DFT results

Formula  Space group  Functional  Result
GeBiInTe4  R3m  optB88-vdW  volume of the unit cell (hexagonal axes, 21 atoms) 701.9 Å³
Nb4SiTe4  Pbam  PBE+D3(BJ)  volume of the unit cell 874.5 Å³; number of atoms in the cell 36